Calculated properties

Sc₂InC (P6₃/mmc) / DFT-r2SCAN / RMS Fermi velocity v_F,rms: 6.59 10⁵ m/s / plasma frequency ω_p along a: 4.92 eV / plasma frequency along the b axis: 4.92 eV / c-axis plasma frequency: 0.62 eV